Simulation summary

LuBiO2Cl2 (P4mm) by r2SCAN+rVV10 -> formation energy per atom -2.45 eV atom⁻¹
rhombohedral CaLa3Zn4Te2 (R-3m, no. 166) by r2SCAN -> formation energy per atom -0.97 eV atom⁻¹